First-principles data

With vdW-DF-cx, we obtain for LaTi2NiPd (I4mm) a volume of the conventional unit cell (10 atoms) of 189.9 Å³.
With HSE06+D3, we obtain for KAuS (Cmcm) a volume of the conventional unit cell of 303.8 Å³, a number of atoms in the cell of 12 and a volume per atom of 25.32 Å³.
Calculations on Co4Ni7Cu (P-3m1) with DFT (r2SCAN) yield a cell volume V of 127.7 Å³ and a number of atoms in the cell of 12.
With PBE0, we obtain for bismuth tetrathiophosphate (BiPS4) (Ibca) a unit cell volume of 2412 Å³ and a number of atoms in the cell of 96.
With PET-OMat-S (machine-learned potential), we obtain for BaPtAuBiSb (P21/m) a unit cell volume (10 atoms) of 271.0 Å³.
Calculations on AgCu2Bi (Pmmn) with WC yield a volume of the unit cell of 140.4 Å³, a number of formula units Z of 2 and a volume per atom of 17.55 Å³.
With DFT (PBE), we obtain for Mn2Hf3Ta2O13 (Cm) a cell volume V of 556.8 Å³ and a number of atoms in the cell of 40.
With DFT (r2SCAN), we obtain for ScHfN2 (R-3m) a cell volume V (hexagonal axes, 12 atoms) of 137.5 Å³ and a volume per atom of 11.46 Å³.
Calculations on AlCu (Pm-3m) with CHGNet 0.3.0 (machine-learned potential) yield a unit-cell volume (2 atoms) of 26.67 Å³ and a volume per atom of 13.33 Å³.
Calculations on CaGaSi (Pmmm) with hybrid DFT (HSE06) yield a unit cell volume of 130.1 Å³, a number of atoms in the cell of 6 and a volume per atom of 21.68 Å³.
Calculations on elemental sodium (Na) (Im-3m) with r²SCAN+D4 yield a unit cell volume of 76.94 Å³ and a number of atoms in the cell of 2.
Calculations on Sn2S3Te (P3m1) with DFT-LDA yield a unit cell volume of 141.7 Å³ and a number of atoms in the cell of 6.
Calculations on Al2InGa3N3Sb3 (P31m) with DFT (r2SCAN) yield a unit-cell volume of 239.3 Å³, a number of formula units Z of 1 and a volume per atom of 19.94 Å³.
With DFT (PBEsol), we obtain for silver(II) sulphate (AgSO4) (I-4) a unit cell volume of 167.3 Å³ and a number of formula units Z of 2.
With r²SCAN+D3(BJ), we obtain for TiW3S6Te2 (P3m1) a cell volume V of 239.5 Å³ and a number of formula units Z of 1.
With DFT-LDA, we obtain for Li2F (P-3m1) a cell volume V of 34.00 Å³ and a number of formula units Z of 1.
With DFT (PBE), we obtain for hexagonal terbium indate (P63cm) a cell volume V (30 atoms) of 435.3 Å³.
Calculations on Ir2Si3 (C2/m) with DFT (r2SCAN) yield a unit-cell volume (120 atoms) of 1802 Å³ and a volume per atom of 15.02 Å³.
Calculations on FeRh4ZnCd2 (P4/mmm) with rVV10 (remark: not the ground state) yield a cell volume V (Z = 1) of 124.4 Å³.
Calculations on In2Au3Sb5 (R3m) with DFT (r2SCAN) yield a cell volume (hexagonal axes, Z = 3) of 938.7 Å³.
With DFT (PBEsol), we obtain for rhombohedral elemental bismuth a unit cell volume (hexagonal axes) of 206.6 Å³ and a number of atoms in the cell of 6.
Calculations on Mg2HfTiO6 (Fm-3m) with DFT-LDA yield a cell volume of 471.0 Å³ and a number of formula units Z of 4.
With MACE-MPA-0 (machine-learned potential), we obtain for W2Ni6MgZn3 (I4mm) a unit cell volume of 306.5 Å³ and a number of atoms in the cell of 24.
With DFT (PBE), we obtain for NbCrZn4 (P63/mmc) a unit cell volume of 354.5 Å³ and a number of atoms in the cell of 24.